Simulation summary

Ti2MnFeIr2Al2 [P-4m2] / r²SCAN / zz component of the Fe electric-field-gradient tensor in its principal axis system 0.67 ×10²¹ V/m² / asymmetry parameter of the electric field gradient at Fe 0.00 / zz component of the Al electric-field-gradient tensor in its principal axis system 0.27 ×10²¹ V/m² / asymmetry parameter of the electric field gradient at Al 0.33
Hf9Mo4Fe [P63/mmc] / r²SCAN / zz component of the Fe electric-field-gradient tensor in its principal axis system 6.13 ×10²¹ V/m² / asymmetry parameter of the electric field gradient at Fe 0.00